Computed values

Ga5Gd3O12 (Ia-3d); HSE06, on the structure from r²SCAN; high-frequency dielectric constant (HSE06) 3.75